Computed values

## K4US5 (space group I4, #79)
HSE06 results
theoretical minimum vertical gap between the valence and conduction bands: 2.31 eV
theoretical SOC-corrected band gap: 1.79 eV
theoretical smallest direct gap including spin–orbit coupling (SOC): 1.92 eV

## K2MnCl2F2 (space group I4/mmm)
HSE06 results
theoretical minimum vertical gap between the valence and conduction bands: 5.81 eV